DFT results

| formula | symmetry | functional | migration energy Em of Cu_i along the easiest route [eV] |
|---|---|---|---|
| LaSm3Fe4O12 | Pm | r2SCAN+U (on a learned potential's structures, which DFT didn't relax again where its forces were small, with any size correction from that potential's own relaxations) | 0.403 |